compound & space group & functional & result \\
\hline
orthorhombic NbIrSi & Pnma, #62 & HSE12 & unit cell volume 174.7 Å³; number of formula units Z 4 \\
hexagonal BaO & P63/mmc, #194 & vdW-DF2 & unit cell volume 106.4 Å³; number of atoms in the cell 4 \\